Computed values

Crystal & Symmetry & Case & Method & Remark & Result & observed \\
\hline
orthorhombic CdBeSe2 & Pna2_1 & - & HSE06 & - & net magnetic moment μ 0.00 Bohr magnetons per atom & - \\
monoclinic CaLa2PtO6 & P2_1/c & - & r2SCAN & - & stiffness matrix element C46 4.1 GPa & - \\
rhombohedral Y2SnTe & R-3m & (10-14) face, slab: large & RPBE & - & RPBE ΔE_ads(*H) 0.12 eV; RPBE ΔE_ads(*S) -1.46 eV; ΔE_H* − ΔE_S* (RPBE) 1.58 eV & - \\
orthorhombic YAlSe3 & Cmc2_1 & - & HSE06 & - & theoretical monolayer bandgap Eg 2.77 eV & - \\
monoclinic KNaLi2Be4P4 & C2/m & - & PBEsol & - & formation enthalpy -0.49 eV per atom & - \\
tetragonal La2Zr2O5Se2 & I4/mmm & - & r2SCAN & - & static dielectric constant 17.7 & - \\
cubic NaLi3TiSe4 & P-43m & - & r2SCAN+rVV10 shifted to the HSE06 gap & - & direct absorption edge (α = 10 μm⁻¹) 3.65 eV; 589 nm absorption coefficient due to k-conserving transitions 0.00 per μm; theoretical maximum power conversion efficiency of a 0.5 μm thick solar cell from direct absorption 1.1 % & - \\
chalcopyrite CdSnAs2 & - & - & HSE06 & - & theoretical bandgap energy 0.22 eV & band gap = 0.26 eV (chalcopyrite) \\
Pd3InP & P1 & - & r2SCAN & - & nearest-neighbour Pd–P distance 2.34 Å; nearest-neighbour Pd–In distance 2.66 Å & - \\
monoclinic InNbO4 & C2/m & - & r2SCAN & - & me* along b 0.94 m₀; electron m* at 25° relative to the a–b plane normal 11 m₀; electron effective mass at 25° from the a axis 38 m₀ & - \\
cubic Rh7Sb & Fm-3m & - & r2SCAN & - & average atomic basin volume of rhodium from Bader analysis 14.4 Å³; average atomic basin volume of antimony from Bader analysis 14.6 Å³ & - \\
rhombohedral Mg3Fe3O8 & R-3m & - & r2SCAN+U & - & solar absorptance of an opaque sample 83 %; T_vis of a 10 nm film 89 %; spectral extent of optical hyperbolicity 0.24 eV; mean imaginary part of the interband dielectric function from 800 to 2500 nm 2.2 & - \\
VOF3 & Pc & - & r2SCAN+rVV10 & - & largest phonon frequency in the Brillouin zone 1057 1/cm; highest zone-centre LO frequency 1057 1/cm; average phonon frequency 370 1/cm; Debye temperature θD from the average phonon frequency 710 K; maximum phonon gap 196 1/cm; zero-point energy 68.8 meV atom⁻¹ & - \\
cubic MnIn2O4 & Fd-3m & T/K = 600 & r2SCAN+U & - & cutoff frequency for 50% of the phonon heat transport 50 1/cm; cutoff frequency for 90% of the phonon heat transport 132 1/cm & - \\
tetragonal Co5GaAl4 & P4/mmm & - & r2SCAN & - & average atomic basin volume of cobalt from Bader analysis 16.6 Å³; average atomic basin volume of gallium from Bader analysis 11.4 Å³; average atomic basin volume of aluminum from Bader analysis 5.0 Å³ & - \\
cubic Zr4BN3 & Pm-3m & - & r2SCAN & - & formation enthalpy -1.67 eV per atom & - \\
cubic La3TiO6 & Ia-3 & - & the learned potential PET-MAD, at its own relaxed structure and not DFT's & - & volume after relaxation with a machine learning potential 15.84 Å³ per atom; formation energy from a machine learning potential at its own optimized geometries -3.428 eV per atom; energy relative to competing phases from a machine-learning potential at its own optimized geometries 175 meV atom⁻¹ & - \\
trigonal Na8Ba3SrMg4(PO4)8 & P-3 & - & PBEsol & - & elastic shear modulus 48 GPa; Young's modulus 122 GPa & - \\
monoclinic Cr(Se2O5)(SeO4) & Cc & - & r2SCAN & - & 3d orbital population per Cr atom (occupied states) 3.9; occupied Cr 3d band center relative to the valence band maximum -3.05 eV; 4p orbital population per Se atom (occupied states) 1.8; occupied Se 4p band center relative to the valence band maximum -5.35 eV; 2p orbital population per O atom (occupied states) 4.7; occupied O 2p band center relative to the valence band maximum -3.02 eV & - \\
alphaII-VO(PO4) & - & vacancy on the vanadium sublattice (v_V) & r2SCAN+rVV10 with HSE06 band edges & further charges may be stable & number of unpaired electrons in the +1 charge state 0.00; number of unpaired electrons in the 0 charge state 1; number of unpaired electrons in the -1 charge state 0.00; number of unpaired electrons in the -5 charge state 0.00 & - \\
tetragonal SrCoGe3 & I4mm & - & r2SCAN & - & bulk elastic modulus 87 GPa & - \\
PdAlCr4S8 & I-4m2 & - & r2SCAN & - & rms thermal displacement of S atoms parallel to c at 298 K 0.081 Å; √⟨u_⊥c²⟩ of S at 298 K 0.079 Å & - \\
Sr2RhSi3 & Fmmm & - & r2SCAN & - & imaginary dielectric function ε2 (interband only) at 0.5 eV 46; imaginary dielectric function ε2 (interband only) at 0.75 eV 39; imaginary dielectric function ε2 (interband only) at 1 eV 22; imaginary dielectric function ε2 (interband only) at 1.25 eV 13; imaginary dielectric function ε2 (interband only) at 1.5 eV 11; imaginary dielectric function ε2 (interband only) at 2 eV 7.4 & - \\
cubic NaCaIrH6 & F-43m & conduction-band electrons & HSE06+SOC & - & Seebeck coefficient (1e+18 cm⁻³ doping, 300 K) -506 uV/K; Seebeck coefficient (1e+19 cm⁻³ doping, 300 K) -310 uV/K; Seebeck coefficient (1e+20 cm⁻³ doping, 300 K) -132 uV/K; Seebeck coefficient (1e+21 cm⁻³ doping, 300 K) -34 uV/K & - \\
MgZn2P2 & P-3m1 & holes & HSE06+SOC & - & Seebeck coefficient (1e+18 cm⁻³ doping, 600 K) 638 uV/K; Seebeck coefficient (1e+19 cm⁻³ doping, 600 K) 440 uV/K; Seebeck coefficient (1e+20 cm⁻³ doping, 600 K) 248 uV/K; Seebeck coefficient (1e+21 cm⁻³ doping, 600 K) 82 uV/K & - \\
orthorhombic Rb2NiS2 & Immm & - & HSE06 & - & theoretical Eg^dir 3.10 eV; theoretical band-gap energy (incl. SOC) 2.64 eV & - \\
hexagonal Sc2Co3Rh & P6_3/mmc & - & r2SCAN & - & absorption cross section per particle volume (C_abs/V) for a small sphere immersed in water, 400 to 700 nm 11 μm²/μm³; absorption cross section per particle volume (C_abs/V) for a small sphere immersed in water, 700 to 1350 nm 4.5 μm²/μm³ & - \\
cubic Fe6NiGaN2 & Fm-3m & - & r2SCAN & - & bare Drude plasma energy 3.12 eV; energy of the lowest plasmon mode 14.22 eV; solar absorptance of an opaque sample 47 %; T_vis of a 10 nm film 29 %; mean imaginary part of the interband dielectric function from 800 to 2500 nm 31 & - \\
tetragonal Mg2RhZn6 & P4_2/mnm & - & r2SCAN & - & reflectance dip wavelength 400 nm; reflectivity at the bottom of the spectral dip 58 % & - \\
hexagonal SnVSe2 & P6_3/mmc & - & r2SCAN & - & principal EFG component Vzz at the Sn site 12.9 ×10²¹ V/m²; EFG asymmetry parameter η at the Sn site 0.08; principal EFG component Vzz at the V site -4.16 ×10²¹ V/m²; EFG asymmetry parameter η at the V site 0.54; abs(CQ) for V 5.23 MHz; highest nuclear quadrupole resonance frequency of vanadium 1.09 MHz & - \\
O3-NaCrO2 & R-3m & - & r2SCAN+U & - & maximum atomic magnetic moment μ_max 2.45 μB; net magnetization 0.00 T; energy change from FM to the most stable non-FM ordering -19 meV per magnetic atom & - \\
CrPa8S17 & C2/m & - & r2SCAN & - & average atomic basin volume of chromium from Bader analysis 9.9 Å³; average atomic basin volume of protactinium from Bader analysis 19.3 Å³; average atomic basin volume of sulfur from Bader analysis 24.4 Å³ & - \\